Calculated properties

Formula; Space group; System; Theory; Remark; Result
Y3Mg2Pd4; C2/m; -; r2SCAN; -; "R(450 nm) 43 %; R(550 nm) 53 %; R(633 nm) 58 %; R(650 nm) 60 %"
ScMn2BC; Cmcm; -; r2SCAN; -; "unscreened plasma frequency 2.53 eV; v_F,rms 2.55 ×10⁵ m/s; ρλ 20.5 ×10⁻¹⁶ Ω m²; lowest plasma frequency ω_p 1.30 eV; maximum plasma energy ħω_p 3.07 eV; resistivity–mean free path product along the best axis 15.4 ×10⁻¹⁶ Ω m²"
C10H3Cl6NO; P21; -; r2SCAN+rVV10; -; "energy above the convex hull 225 meV per atom; atomization energy per atom 4.87 eV/atom; calculated density 1.88 g/cc"
Ba3ScBi3 (100); P21/c; terminated by BaBi over Ba; r2SCAN+rVV10; -; surface energy per unit area 0.55 J m⁻²
Ta2WTe6; C2/m; -; r2SCAN+rVV10; -; "ε_1 at 633 nm 12; imaginary dielectric function ε_2(633 nm) 11"
RuIrTe6; P-1; -; r2SCAN+rVV10; -; "Ru-4d N(E_F) per eV per Ru atom 0.59; Ir-5d N(E_F) per eV per Ir atom 0.27; Te-5s N(E_F) per eV per Te atom 0.025; Te-5p N(E_F) per eV per Te atom 0.40"
CaLaZn2Si2; P-3m1; -; r2SCAN; -; "elastic constant C11 168 GPa; elastic constant C12 32.8 GPa; elastic constant C13 34.7 GPa; elastic constant C33 93.9 GPa; elastic constant C44 43.5 GPa; elastic constant C14 -2.9 GPa"
YFBr2; Immm; -; optB86b-vdW; -; calculated minimum direct energy gap 3.781 eV
Ti2GaGe2; P4/mbm; -; r2SCAN; the magnetic order is undecided; "largest atom-resolved magnetic moment 0.37 Bohr magnetons; saturation magnetisation μ_0M_s 0.13 T; magnitude of the spin polarization at the Fermi level 22 %; magnetic energy difference ΔE = E_other − E_FM (lowest-energy other order) 2.7 meV per magnetic atom"
LaTh3As4; Cmmm; -; r2SCAN+rVV10; -; "unscreened plasma frequency 4.54 eV; v_F,rms 6.56 ×10⁵ m/s; ρλ 16.2 ×10⁻¹⁶ Ω m²; lowest plasma frequency ω_p 4.49 eV; maximum plasma energy ħω_p 4.62 eV; resistivity–mean free path product along the best axis 15.7 ×10⁻¹⁶ Ω m²"
Lu2PSe; P4/mmm; -; r2SCAN+rVV10; -; "elastic shear modulus 67 GPa; E 165 GPa"
GaAl4Sb5; Imm2; for T = 600 K; r2SCAN+rVV10; -; "phonon frequency at 50% of cumulative κ_lat (grain size 100 nm) 62 cm⁻¹; phonon frequency at 90% of cumulative κ_lat (grain size 100 nm) 116 cm⁻¹"
BaMg2PtIn; I4mm; -; r2SCAN; -; "magnitude of e²qQ/h at the Mg site 4.04 MHz; highest NQR transition frequency for Mg 1.09 MHz; V_zz at the In nucleus -7.87 ×10²¹ V/m²; EFG asymmetry parameter η at the In site 0.00; magnitude of e²qQ/h at the In site 147 MHz; highest NQR transition frequency for In 24.5 MHz"
potassium trithioantimonate(III); P213; -; r2SCAN+rVV10; -; "elastic shear modulus 10.8 GPa; E 27.3 GPa; Poisson's ratio σ 0.27; calculated density 2.69 g/cc; bulk modulus 19.4 GPa; universal anisotropy factor A_U 0.02"
Be2SeS; I-42d; substitutional N on the S site, in the growth regime where the defect forms most readily; r2SCAN with HSE06 band edges; further charges may be stable; "formation energy in the +1 charge state with the Fermi level at the valence band maximum 3.37 eV; formation energy in the 0 charge state with the Fermi level at the valence band maximum 2.44 eV; formation energy in the -1 charge state with the Fermi level at the valence band maximum 2.72 eV"
Rb2CaZn2Se4; C2/m; (010) surface, 8.2 Å film; HSE06; -; surface ionization potential (IP) 4.69 eV